Simulation summary

With r²SCAN+rVV10 with HSE06 band edges, we obtain for Fe on Cd's site in Cd5SeS4 in R3m (site 3a at 0 0 0) a number of singly occupied orbitals in the +1 charge state of 5 and a number of singly occupied orbitals in the 0 charge state of 4.

Calculations on the point defect V(Ge) in SrGeO3 in P-1 (Wyckoff 2i, at 0.25 0.79 0.71 in direct coordinates) with r²SCAN with HSE06 band edges yield a number of singly occupied orbitals in the -4 charge state of 0.00.

Calculations on the point defect Co(Ta) in double perovskite Ba2InTaO6 with r²SCAN with HSE06 band edges yield a number of singly occupied orbitals in the +3 charge state of 3, a number of singly occupied orbitals in the +1 charge state of 3, a number of singly occupied orbitals in the 0 charge state of 2, a number of singly occupied orbitals in the -1 charge state of 1, a number of singly occupied orbitals in the -3 charge state of 3 and a number of singly occupied orbitals in the -4 charge state of 2.

With r²SCAN with HSE06 band edges, we obtain for the point defect F(O) in AlWO4 in C2/m (Wyckoff 8j, x = 0.15, y = 0.25, z = 0.3) (remark: further charges may be stable) a number of singly occupied orbitals in the +1 charge state of 0.00 and a number of singly occupied orbitals in the 0 charge state of 1.

With r²SCAN with HSE06 band edges, we obtain for the point defect V(O) in Ba4Sb6O19 in I23 (Wyckoff position 2a (0, 0, 0)) (remark: further charges may be stable) a number of singly occupied orbitals in the +2 charge state of 0.00 and a number of singly occupied orbitals in the +1 charge state of 1.

With r²SCAN with HSE06 band edges, we obtain for the point defect Cu(i) in Cs3ZnH5 in I4/mcm a number of singly occupied orbitals in the +1 charge state of 0.00, a number of singly occupied orbitals in the 0 charge state of 1 and a number of singly occupied orbitals in the -1 charge state of 0.00.

With r²SCAN with HSE06 band edges, we obtain for the point defect Al(Zn) in stannite-type Cu2ZnSiS4 a number of singly occupied orbitals in the +1 charge state of 0.00, a number of singly occupied orbitals in the 0 charge state of 1 and a number of singly occupied orbitals in the -1 charge state of 0.00.

With r²SCAN with HSE06 band edges, we obtain for Fe on Ba's site in Ba2NH in R-3m (remark: further charges may be stable) a number of singly occupied orbitals in the +3 charge state of 3 and a number of singly occupied orbitals in the +1 charge state of 3.

Calculations on a vanadium atom occupying a Cu lattice site in Cu2SiSeS2 in Imm2 with r²SCAN with HSE06 band edges (remark: further charges may be stable) yield a number of singly occupied orbitals in the +2 charge state of 2 and a number of singly occupied orbitals in the +1 charge state of 3.

With r²SCAN with HSE06 band edges, we obtain for the point defect H(i) in alpha-Mg2GeO4 a number of singly occupied orbitals in the +1 charge state of 0.00, a number of singly occupied orbitals in the 0 charge state of 1 and a number of singly occupied orbitals in the -1 charge state of 0.00.

Calculations on the point defect Ni(Cu) in CuAlCl4 in P-42c with r²SCAN with HSE06 band edges yield a number of singly occupied orbitals in the +1 charge state of 2, a number of singly occupied orbitals in the 0 charge state of 1 and a number of singly occupied orbitals in the -1 charge state of 0.00.

With r²SCAN with HSE06 band edges, we obtain for the point defect Li(Zn) in cubic spinel ZnIn2O4 (remark: further charges may be stable) a number of singly occupied orbitals in the 0 charge state of 1 and a number of singly occupied orbitals in the -1 charge state of 0.00.

With r²SCAN with HSE06 band edges, we obtain for the point defect Se(Zn) in ordered ZnSe0.75S0.25 in R3m (Wyckoff position 3a (0, 0, 0)) (remark: further charges may be stable) a number of singly occupied orbitals in the +2 charge state of 0.00, a number of singly occupied orbitals in the +1 charge state of 1, a number of singly occupied orbitals in the 0 charge state of 0.00 and a number of singly occupied orbitals in the -2 charge state of 0.00.

Calculations on C on O's site in parawollastonite (CaSiO3) in P21/c (site 4e at 0.27 0.12 0.39) with r²SCAN with HSE06 band edges yield a number of singly occupied orbitals in the -2 charge state of 0.00.

With r²SCAN with HSE06 band edges, we obtain for the point defect O(i) in BaAl2O(BO3)2 in R32 a number of singly occupied orbitals in the +1 charge state of 1, a number of singly occupied orbitals in the 0 charge state of 0.00, a number of singly occupied orbitals in the -1 charge state of 1 and a number of singly occupied orbitals in the -2 charge state of 0.00.

Calculations on the point defect Zn(In) in stannite CuZn2InSe4 with r²SCAN with HSE06 band edges (remark: further charges may be stable) yield a number of singly occupied orbitals in the 0 charge state of 1 and a number of singly occupied orbitals in the -1 charge state of 0.00.

With r²SCAN with HSE06 band edges, we obtain for the point defect Li(i) in orthorhombic-I ZrO2 (remark: further charges may be stable) a number of singly occupied orbitals in the +1 charge state of 0.00 and a number of singly occupied orbitals in the 0 charge state of 1.

With r²SCAN with HSE06 band edges, we obtain for the point defect Ti(Sr) in antiferrodistortive SrTiO3 (remark: further charges may be stable; By its imaginary polar vibration the perfect crystal would distort at 0 K, and these numbers are for the undistorted form) a number of singly occupied orbitals in the +2 charge state of 0.00 and a number of singly occupied orbitals in the +1 charge state of 1.

With r²SCAN with HSE06 band edges, we obtain for interstitial Y in YBiO3 in R3c a number of singly occupied orbitals in the +3 charge state of 0.00, a number of singly occupied orbitals in the +2 charge state of 1 and a number of singly occupied orbitals in the +1 charge state of 0.00.

With r²SCAN with HSE06 band edges, we obtain for Li on Zn's site in MgHgZn2S4 in I-42m a number of singly occupied orbitals in the +1 charge state of 0.00, a number of singly occupied orbitals in the 0 charge state of 1 and a number of singly occupied orbitals in the -1 charge state of 0.00.

Calculations on the point defect Mo(As) in BaZn2(AsO4)2 in P21/c (Wyckoff 4e, x = 0.45, y = 0.7, z = 0.07) with r²SCAN with HSE06 band edges yield a number of singly occupied orbitals in the +1 charge state of 0.00 and a number of singly occupied orbitals in the 0 charge state of 1.

Calculations on F on O's site in Hf3ZrO8 in P-1 (site 2i at 0.43 0.35 0.83) with r²SCAN with HSE06 band edges (remark: further charges may be stable) yield a number of singly occupied orbitals in the +1 charge state of 0.00 and a number of singly occupied orbitals in the 0 charge state of 1.

Calculations on Nb vacancy in Au3NbTe4 in P-43m with r²SCAN+rVV10 with HSE06 band edges (remark: further charges may be stable) yield a number of singly occupied orbitals in the +1 charge state of 0.00, a number of singly occupied orbitals in the -1 charge state of 0.00, a number of singly occupied orbitals in the -2 charge state of 1, a number of singly occupied orbitals in the -4 charge state of 1 and a number of singly occupied orbitals in the -5 charge state of 0.00.

With r²SCAN+rVV10 with HSE06 band edges, we obtain for the point defect Eu(Cd) in CdCON2H4Cl2 in P-1 a number of singly occupied orbitals in the +1 charge state of 6, a number of singly occupied orbitals in the 0 charge state of 7 and a number of singly occupied orbitals in the -2 charge state of 7.